DFT results

Calculations on RbK2Cu2Cl6 in C2/m with r2SCAN+U+rVV10 yield a spin polarisation of current of -100 %.
Calculations on LaCoPO in P4/nmm with r²SCAN yield a spin polarisation of current of 43 %.
Calculations on K2LiCu2Cl6 in C2/m with r2SCAN+U+rVV10 yield a spin polarisation of current of -100 %.
With r2SCAN+U+rVV10, we obtain for TiF in P3m1 a spin polarisation of current of 7 %.
Calculations on Ag3HfCl8 in C222 with r2SCAN+rVV10 yield a spin polarisation of current of 0.0 %.
Calculations on Mn4O7F in P1 with r2SCAN+U yield a spin polarisation of current of 100 %.
Calculations on Gd2CoSiI2 in P3m1 with r2SCAN+rVV10 yield a spin polarisation of current of -18 %.
Calculations on K4TlPu3Se8 in R-3m with r2SCAN+rVV10 yield a spin polarisation of current of -34 %.
With r2SCAN+U+rVV10, we obtain for K2LiMnCl6 in P-3m1 a spin polarisation of current of 100 %.